Computed values

Calculations on Sc2Zn2MgO6 in No. 160 with DFT-PBEsol (remark: without LO-TO splitting) yield a maximum zone-center phonon frequency (no LO-TO splitting) of 687 cm^-1.
With DFT (r2SCAN), we obtain for scandium monogermanide (ScGe) in No. 62 a volume of 19.0 A^3/atom.